{"formula": "monoclinic CoTa₆C₃S₆", "sg": "C2/m", "xc": "r2SCAN", "total magnetic moment per formula unit [μB]": 0.00}
{"formula": "orthorhombic Zn₂TiO₄", "sg": "Imma", "xc": "r2SCAN", "total magnetic moment per formula unit [μB]": 0.00}
{"formula": "MnOsSi2", "sg": "P21", "xc": "PBEsol", "remark": "another spin order may be lower", "total magnetic moment per formula unit [μB]": 0.85}
{"formula": "hexagonal Fe₆Ga₂B", "sg": "P6̄2m", "xc": "r2SCAN", "total magnetic moment per formula unit [μB]": 15.00}
{"formula": "tetragonal Mn₃SiC", "sg": "I4/mcm", "xc": "PBEsol", "remark": "doubtful", "total magnetic moment per formula unit [μB]": 0.86}
{"formula": "monoclinic MnFe₃Co₂", "sg": "Pm", "xc": "r2SCAN", "remark": "another spin order may be lower", "total magnetic moment per formula unit [μB]": 15.3}
{"formula": "orthorhombic Sn₂SICl", "sg": "Pnma", "xc": "r2SCAN", "total magnetic moment per formula unit [μB]": 0.00}
{"formula": "Ni₃(BO₃)₂ kotoite", "xc": "r2SCAN0", "remark": "in its own antiferromagnetic order", "total magnetic moment per formula unit [μB]": 0.00}